* orthorhombic Nb2 Ta3 W3 in Immm, no. 71: r2SCAN field gradient Vzz (Nb) 1.05 ×10²¹ V/m², field gradient's asymmetry (Nb) 0.60, quadrupole coupling size (Nb) 8.15 MHz, highest NQR line (Nb) 1.32 MHz
* cubic Sc1 Te1 in Fm$\bar{3}$m, no. 225: r2SCAN formation energy -1.26 eV/atom
* Cr2VO6 in P42/mnm: r2SCAN volume 9.6 Å³/atom
* tetragonal Be1 In2 Se4 in I$\bar{4}$2m, no. 121, at 600 kelvin: r²SCAN+rVV10 median free path (heat carriers) 48 nm, median speed (heat carriers) 2.0 km/s, median lifetime (heat carriers) 19 ps
* monoclinic ordered ScHf$_{0.75}$Zr$_{0.25}$ in C2/m, no. 12: r2SCAN plasma frequency 3.04 eV, rms Fermi velocity 2.45 ×10⁵ m/s, resistivity times mean free path 14.1 ×10⁻¹⁶ Ω m², lowest plasma frequency 2.80 eV, highest plasma frequency 3.32 eV, resistivity times mean free path along best axis 12.3 ×10⁻¹⁶ Ω m²
* orthorhombic Hf1 Nb3 Ti2 (0 1 0) in Cmmm, no. 65: PBEsol surface energy 2.10 J/m2
* tetragonal As1 Ca1 Sn1 in P4/nmm, no. 129: Eliashberg theory (on r²SCAN's linear response, with PBEsol's spin-orbit correction) Sommerfeld coefficient γ in r2SCAN, with any correction for spin-orbit coupling 2.40 mJ/(mol K²), superconducting temperature by anisotropic Eliashberg theory in r2SCAN, with any correction for spin-orbit coupling 0.6 K, electron-phonon coupling λ 0.46, superconducting temperature by isotropic Eliashberg theory 0.5 K, London penetration depth without defects in r2SCAN, with any correction for spin-orbit coupling 56 nm, coherence length without defects in r2SCAN, with any correction for spin-orbit coupling 1751 nm
* tetragonal B4 Ir4 Y1 in P4$_2$/n, no. 86: r2SCAN plasma frequency 2.41 eV, rms Fermi velocity 3.41 ×10⁵ m/s, resistivity times mean free path 31.0 ×10⁻¹⁶ Ω m², lowest plasma frequency 1.69 eV, highest plasma frequency 3.42 eV, resistivity times mean free path along best axis 17.0 ×10⁻¹⁶ Ω m²